First-principles data

DFT-PBEsol gives LuO3Y (P6_3/mmc) a unit cell volume of 143.9 Å³ and a number of formula units Z of 2.
PET-OMAD-S (machine-learned potential) gives AlPO4 (Cmcm) a unit cell volume (Z = 4) of 233.0 Å³.
AM05 gives C2Ta3 (P4/mbm) a unit cell volume (Z = 2) of 117.9 Å³.
DFT-HSE06 gives epsilon-Cu3Sn (Cmcm) a unit cell volume (Z = 20) of 1150 Å³.
r²SCAN+SOC gives Cl4Fr2Sn (I4/mmm) a unit cell volume (14 atoms) of 549.2 Å³ and a volume per atom of 39.23 Å³.
r²SCAN+rVV10 predicts that CaYOF3 (P4/nmm) has a unit cell volume of 158.8 Å³, a number of formula units Z of 2 and a volume per atom of 13.23 Å³.
DFT-r2SCAN gives AlTh (Cmcm) a unit cell volume (Z = 4) of 215.8 Å³ and a volume per atom of 26.98 Å³.
SevenNet-l3i5 (machine-learned potential) gives BiCl6Li2Rb (R-3) a unit cell volume (hexagonal axes, Z = 3) of 932.5 Å³.
DFT-PBEsol gives ordered MgS0.25Se0.75 (Amm2) a unit cell volume of 403.2 Å³ and a number of atoms in the cell of 16.
DFT-HSE06 predicts that rock salt cadmium oxide has a unit cell volume (Z = 4) of 104.2 Å³ and a volume per atom of 13.03 Å³.
MS0 predicts that AlCo4Ti3 (P4/mmm) has a unit cell volume (8 atoms) of 103.5 Å³.
DFT-PBEsol predicts that Ba2HgO4Sr (P2/m) has a unit cell volume (8 atoms) of 150.3 Å³.